Calculated properties

At the r2SCAN level, trigonal Ba3ZnTa2O9 (P-3m1) shows a calculated band gap of 3.99 eV. According to r2SCAN, cubic CsBe2H5 (P4132) has an elastic constant (C11) of 43.3 GPa, an elastic constant (C12) of 14.7 GPa and an elastic constant (C44) of 21.4 GPa.